Simulation summary

Ti₂NbAl₃ (space group Cmmm) was studied in r2SCAN, where its modulus of rigidity equals 76.4 GPa, its elastic modulus (E) equals 192 GPa, its transverse contraction ratio equals 0.26, its crystallographic density Dx equals 4.60 g/cm^3, its modulus of hydrostatic compression equals 132 GPa and its universal anisotropy index A^U equals 1.9.
K₃NaNi₂O₄ (space group C2/m) was studied in r2SCAN+U, where its modulus of rigidity equals 17 GPa and its elastic modulus (E) equals 44 GPa.
Within r2SCAN, NbIrSi (space group Pnma) is found to have a modulus of rigidity of 134 GPa, an elastic modulus (E) of 343 GPa, a transverse contraction ratio of 0.28, a crystallographic density Dx of 11.7 g/cm^3, a modulus of hydrostatic compression of 262 GPa and a universal anisotropy index A^U of 0.15.
Ag₂SbTe₅ (space group P1̄) was studied in r2SCAN+rVV10, where its modulus of rigidity equals 14.2 GPa, its elastic modulus (E) equals 39.2 GPa, its transverse contraction ratio equals 0.38, its crystallographic density Dx equals 7.01 g/cm^3, its modulus of hydrostatic compression equals 55.4 GPa and its universal anisotropy index A^U equals 6.2.
Zr7N (space group R-3) was studied in r2SCAN, where its modulus of rigidity equals 33 GPa and its elastic modulus (E) equals 91 GPa.
Rb₂HgSnSe₄ (space group I4̄2m) was studied in r2SCAN+rVV10, where its modulus of rigidity equals 14.0 GPa, its elastic modulus (E) equals 35.2 GPa, its transverse contraction ratio equals 0.26, its crystallographic density Dx equals 5.58 g/cm^3, its modulus of hydrostatic compression equals 24.0 GPa and its universal anisotropy index A^U equals 0.53.
Within r2SCAN, La₃FeSn₃ (space group C2/m) is found to have a modulus of rigidity of 35.4 GPa, an elastic modulus (E) of 88.9 GPa, a transverse contraction ratio of 0.26, a crystallographic density Dx of 6.75 g/cm^3, a modulus of hydrostatic compression of 60.3 GPa and a universal anisotropy index A^U of 0.29.
Ti₁₀CrBi₄Sb (space group I422) was studied in r2SCAN, where its modulus of rigidity equals 55.9 GPa, its elastic modulus (E) equals 142 GPa, its transverse contraction ratio equals 0.27, its crystallographic density Dx equals 8.10 g/cm^3, its modulus of hydrostatic compression equals 103 GPa and its universal anisotropy index A^U equals 0.29.
Within r2SCAN, KYZrO₄ (space group P4̄2₁m) is found to have a modulus of rigidity of 45 GPa and an elastic modulus (E) of 116 GPa.
Ca₂AuO₂Cl (space group R3̄m) was studied in r2SCAN, where its modulus of rigidity equals 23 GPa and its elastic modulus (E) equals 62 GPa.
Within r2SCAN, GdTa₃O₉ (space group Pnma) is found to have a modulus of rigidity of 109 GPa, an elastic modulus (E) of 272 GPa, a transverse contraction ratio of 0.25, a crystallographic density Dx of 9.14 g/cm^3, a modulus of hydrostatic compression of 183 GPa and a universal anisotropy index A^U of 0.37.
V₃Pd₂Pt₃ (space group Immm) was studied in r2SCAN, where its modulus of rigidity equals 94.6 GPa, its elastic modulus (E) equals 245 GPa, its transverse contraction ratio equals 0.29, its crystallographic density Dx equals 13.5 g/cm^3, its modulus of hydrostatic compression equals 197 GPa and its universal anisotropy index A^U equals 0.68.